compound & space group & case & theory & remark & result \\
\hline
Y3ScO6 & Cmc21 & at 300 K & r2SCAN & - & lattice thermal conductivity 4.7 W/(m K); isotopically pure lattice thermal conductivity 4.7 W/(m K); lattice thermal conductivity in 100 nm grains 3.2 W/(m K); lattice thermal diffusivity 1.9 mm²/s; isochoric heat capacity 2.45 MJ/(m³ K); heat capacity weighted anharmonic linewidth percent of frequency 2.2 \\
Sr$_2$Cr$_3$O$_8$ & No. 2 & for T = 600 K & r2SCAN+U & - & lattice thermal conductivity 3.9 W/(m K); isotopically pure lattice thermal conductivity 3.9 W/(m K); lattice thermal conductivity in 100 nm grains 3.0 W/(m K); lattice thermal diffusivity 1.3 mm²/s; isochoric heat capacity 3.02 MJ/(m³ K); heat capacity weighted anharmonic linewidth percent of frequency 4.1 \\
Ba$_2$VSe$_4$ & No. 11 & for T = 600 K & r2SCAN+rVV10 & - & lattice thermal conductivity (a) 0.51 W/(m K); lattice thermal conductivity (b) 0.57 W/(m K); lattice thermal conductivity (c) 0.61 W/(m K) \\
ordered W$_{0.75}$Mo$_{0.25}$Se$_2$ & No. 187 & for T = 600 K & r2SCAN+rVV10 & - & lattice thermal conductivity 18 W/(m K); isotopically pure lattice thermal conductivity 19 W/(m K); lattice thermal conductivity in 100 nm grains 10 W/(m K); lattice thermal diffusivity 9.4 mm²/s; isochoric heat capacity 1.96 MJ/(m³ K); heat capacity weighted anharmonic linewidth percent of frequency 0.51 \\
half-Heusler TiPdSn & F-43m & at 600 K & r2SCAN & - & lattice thermal conductivity 6.9 W/(m K); isotopically pure lattice thermal conductivity 7.0 W/(m K); lattice thermal conductivity in 100 nm grains 4.3 W/(m K); lattice thermal diffusivity 3.3 mm²/s; isochoric heat capacity 2.08 MJ/(m³ K); heat capacity weighted anharmonic linewidth percent of frequency 1.3 \\
Ba$_2$YAlS$_5$ & No. 36 & for T = 300 K & r2SCAN+rVV10 & - & lattice thermal conductivity 2.8 W/(m K); isotopically pure lattice thermal conductivity 2.8 W/(m K); lattice thermal conductivity in 100 nm grains 1.9 W/(m K); lattice thermal diffusivity 1.9 mm²/s; isochoric heat capacity 1.46 MJ/(m³ K); heat capacity weighted anharmonic linewidth percent of frequency 1.4 \\
NaCl-type MgSe & - & for T = 300 K & r2SCAN & - & lattice thermal conductivity 11 W/(m K); isotopically pure lattice thermal conductivity 11 W/(m K); lattice thermal conductivity in 100 nm grains 5.2 W/(m K); lattice thermal diffusivity 5.6 mm²/s; isochoric heat capacity 1.91 MJ/(m³ K); heat capacity weighted anharmonic linewidth percent of frequency 3.2 \\
Hg$_2$Mo$_2$O$_7$ & No. 2 & for T = 300 K & r2SCAN & - & lattice thermal conductivity 2.1 W/(m K); isotopically pure lattice thermal conductivity 2.1 W/(m K); lattice thermal conductivity in 100 nm grains 1.7 W/(m K); lattice thermal diffusivity 0.98 mm²/s; isochoric heat capacity 2.12 MJ/(m³ K); heat capacity weighted anharmonic linewidth percent of frequency 3.0 \\
sillenite-type Bi$_{12}$VO$_{20}$ & - & for T = 300 K & r2SCAN+U & metallic, and in good metals electrons carry most of the heat; the lattice part leaves out scattering by electrons, so may be too high & lattice thermal conductivity 0.93 W/(m K); isotopically pure lattice thermal conductivity 0.93 W/(m K); lattice thermal conductivity in 100 nm grains 0.83 W/(m K); lattice thermal diffusivity 0.43 mm²/s; isochoric heat capacity 2.14 MJ/(m³ K); heat capacity weighted anharmonic linewidth percent of frequency 5.0 \\
SrHfWO6 & P-31c & at 600 K & r2SCAN & - & lattice thermal conductivity 2.1 W/(m K); isotopically pure lattice thermal conductivity 2.1 W/(m K); lattice thermal conductivity in 100 nm grains 1.8 W/(m K); lattice thermal diffusivity 0.78 mm²/s; isochoric heat capacity 2.63 MJ/(m³ K); heat capacity weighted anharmonic linewidth percent of frequency 6.2 \\
CuSi2P3 & Cc & at 300 K & r2SCAN & - & lattice thermal conductivity (a) 26 W/(m K); lattice thermal conductivity (b) 23 W/(m K); lattice thermal conductivity (c) 25 W/(m K) \\
AgNi$_2$VS$_4$ & No. 111 & for T = 600 K & r2SCAN & - & lattice thermal conductivity 0.83 W/(m K); isotopically pure lattice thermal conductivity 0.83 W/(m K); lattice thermal conductivity in 100 nm grains 0.69 W/(m K); lattice thermal diffusivity 0.43 mm²/s; isochoric heat capacity 1.94 MJ/(m³ K); heat capacity weighted anharmonic linewidth percent of frequency 7.3 \\
Ba$_2$Ni$_7$F$_{18}$ & No. 2 & for T = 300 K & r2SCAN+U & - & lattice thermal conductivity (a) 3.0 W/(m K); lattice thermal conductivity (b) 3.1 W/(m K); lattice thermal conductivity (c) 3.1 W/(m K) \\
EuBi$_2$O$_4$Br & No. 123 & for T = 600 K & r2SCAN & - & lattice thermal conductivity (a) 4.8 W/(m K); lattice thermal conductivity (b) 4.8 W/(m K); lattice thermal conductivity (c) 0.89 W/(m K) \\
AgAuF4 & I4/mcm & at 300 K & r2SCAN & - & lattice thermal conductivity (a) 1.2 W/(m K); lattice thermal conductivity (b) 1.2 W/(m K); lattice thermal conductivity (c) 1.4 W/(m K) \\
BaMn$_2$O$_3$ & No. 71 & for T = 300 K & r2SCAN+U & - & lattice thermal conductivity 4.9 W/(m K); isotopically pure lattice thermal conductivity 4.9 W/(m K); lattice thermal conductivity in 100 nm grains 3.4 W/(m K); lattice thermal diffusivity 1.9 mm²/s; isochoric heat capacity 2.53 MJ/(m³ K); heat capacity weighted anharmonic linewidth percent of frequency 3.4 \\
Ga₂TeSeS & Cc, monoclinic & evaluated at temperature T = 300 K & r2SCAN+rVV10 & - & lattice thermal conductivity 2.6 W/(m K); isotopically pure lattice thermal conductivity 2.7 W/(m K); lattice thermal conductivity in 100 nm grains 1.6 W/(m K); lattice thermal diffusivity 1.8 mm²/s; isochoric heat capacity 1.46 MJ/(m³ K); heat capacity weighted anharmonic linewidth percent of frequency 1.6 \\
Be$_2$Sn$_2$As$_3$P & No. 5 & for T = 600 K & r2SCAN & - & lattice thermal conductivity 11 W/(m K); isotopically pure lattice thermal conductivity 11 W/(m K); lattice thermal conductivity in 100 nm grains 4.6 W/(m K); lattice thermal diffusivity 5.8 mm²/s; isochoric heat capacity 1.84 MJ/(m³ K); heat capacity weighted anharmonic linewidth percent of frequency 1.2 \\
NaGeO(AsO$_4$) & No. 15 & for T = 600 K & r2SCAN & - & lattice thermal conductivity 3.1 W/(m K); isotopically pure lattice thermal conductivity 3.1 W/(m K); lattice thermal conductivity in 100 nm grains 2.7 W/(m K); lattice thermal diffusivity 0.91 mm²/s; isochoric heat capacity 3.39 MJ/(m³ K); heat capacity weighted anharmonic linewidth percent of frequency 4.7 \\
alpha-Zn$_3$(BO$_3$)(PO$_4$) & - & for T = 300 K & r2SCAN & - & lattice thermal conductivity 1.7 W/(m K); isotopically pure lattice thermal conductivity 1.8 W/(m K); lattice thermal conductivity in 100 nm grains 1.5 W/(m K); lattice thermal diffusivity 0.68 mm²/s; isochoric heat capacity 2.55 MJ/(m³ K); heat capacity weighted anharmonic linewidth percent of frequency 3.6 \\
GeSiTe$_3$ & No. 162 & for T = 300 K & r2SCAN+rVV10 & metallic, and in good metals electrons carry most of the heat; the lattice part leaves out scattering by electrons, so may be too high & lattice thermal conductivity (a) 3.0 W/(m K); lattice thermal conductivity (b) 3.0 W/(m K); lattice thermal conductivity (c) 1.0 W/(m K) \\
langasite-type Ba$_3$Ga$_2$Ge$_4$O$_{14}$ & - & for T = 300 K & r2SCAN & - & lattice thermal conductivity (a) 3.7 W/(m K); lattice thermal conductivity (b) 3.7 W/(m K); lattice thermal conductivity (c) 4.9 W/(m K) \\
ordered Sr$_{0.5}$Ca$_{1.5}$Ge & No. 26 & for T = 600 K & r2SCAN & - & lattice thermal conductivity (a) 0.78 W/(m K); lattice thermal conductivity (b) 0.75 W/(m K); lattice thermal conductivity (c) 0.76 W/(m K) \\
Mg2Ge3O8 & C2/m & at 300 K & r2SCAN & - & lattice thermal conductivity 19 W/(m K); isotopically pure lattice thermal conductivity 20 W/(m K); lattice thermal conductivity in 100 nm grains 10 W/(m K); lattice thermal diffusivity 6.8 mm²/s; isochoric heat capacity 2.82 MJ/(m³ K); heat capacity weighted anharmonic linewidth percent of frequency 1.4 \\
GeSeS & No. 14 & for T = 300 K & r2SCAN+rVV10 & - & lattice thermal conductivity (a) 1.2 W/(m K); lattice thermal conductivity (b) 2.3 W/(m K); lattice thermal conductivity (c) 4.1 W/(m K) \\
Ba$_4$GaTaO$_8$ & No. 65 & for T = 300 K & r2SCAN & - & lattice thermal conductivity 4.4 W/(m K); isotopically pure lattice thermal conductivity 4.4 W/(m K); lattice thermal conductivity in 100 nm grains 3.1 W/(m K); lattice thermal diffusivity 2.0 mm²/s; isochoric heat capacity 2.23 MJ/(m³ K); heat capacity weighted anharmonic linewidth percent of frequency 2.5 \\
Na$_4$OsH$_6$ & No. 167 & for T = 300 K & r2SCAN & - & lattice thermal conductivity (c) 3.7 W/(m K) \\
Sr$_2$MnSn$_2$O$_8$ & No. 12 & for T = 600 K & r2SCAN+U & - & lattice thermal conductivity 4.7 W/(m K); isotopically pure lattice thermal conductivity 4.7 W/(m K); lattice thermal conductivity in 100 nm grains 3.2 W/(m K); lattice thermal diffusivity 1.7 mm²/s; isochoric heat capacity 2.76 MJ/(m³ K); heat capacity weighted anharmonic linewidth percent of frequency 2.9 \\
ScPSe$_2$S$_2$ & No. 2 & for T = 600 K & r2SCAN+rVV10 & - & lattice thermal conductivity 1.1 W/(m K); isotopically pure lattice thermal conductivity 1.1 W/(m K); lattice thermal conductivity in 100 nm grains 0.92 W/(m K); lattice thermal diffusivity 0.67 mm²/s; isochoric heat capacity 1.67 MJ/(m³ K); heat capacity weighted anharmonic linewidth percent of frequency 5.0 \\
La$_2$NiSnO$_6$ & No. 14 & for T = 600 K & r2SCAN+U & - & lattice thermal conductivity (a) 2.6 W/(m K); lattice thermal conductivity (b) 2.2 W/(m K); lattice thermal conductivity (c) 2.5 W/(m K) \\
LaHfSbO6 & P-31c & at 300 K & r2SCAN & - & lattice thermal conductivity 5.7 W/(m K); isotopically pure lattice thermal conductivity 5.7 W/(m K); lattice thermal conductivity in 100 nm grains 3.9 W/(m K); lattice thermal diffusivity 2.6 mm²/s; isochoric heat capacity 2.22 MJ/(m³ K); heat capacity weighted anharmonic linewidth percent of frequency 1.4 \\
Rb$_2$NiF$_6$ & No. 225 & for T = 300 K & r2SCAN+U & - & lattice thermal conductivity 1.4 W/(m K); isotopically pure lattice thermal conductivity 1.4 W/(m K); lattice thermal conductivity in 100 nm grains 1.3 W/(m K); lattice thermal diffusivity 0.67 mm²/s; isochoric heat capacity 2.10 MJ/(m³ K); heat capacity weighted anharmonic linewidth percent of frequency 5.7 \\